At the r2SCAN with spin–orbit coupling level, Br5 Pb1 Tl3 (P2_12_12_1) shows a r2SCAN gap with the coupling of 2.74 eV.

According to DFT-r2SCAN, Eu1 Pd1 Tl2 (Cmcm) has an electrons per atom (filled shells, Eu 5d) of 1.5, a band centre from the Fermi level (filled shells, Eu 5d) of -3.23 eV, an electrons per atom (filled shells, Eu 4f) of 6.9, a band centre from the Fermi level (filled shells, Eu 4f) of -0.38 eV, an electrons per atom (filled shells, Pd 4d) of 9.3 and a band centre from the Fermi level (filled shells, Pd 4d) of -2.97 eV.

At the DFT-r2SCAN level, a random alloy of Sc0.75Mg0.25B2 (P6/mmm) shows a mean nearest neighbour distances (Sc–B) of 2.52 Å and a mean nearest neighbour distances (Mg–B) of 2.53 Å.

According to optPBE-vdW, a (010) slab of Fe4 Mn1 Ni2 Pt1 (Cm) (film 6.8 angstroms in thickness) has a density of states within about 0.2 eV of the Fermi level of 0.991 states/eV per atom, a spin polarisation near the Fermi level of -49.52 % and a largest spin moment on one atom of 3.943 μB.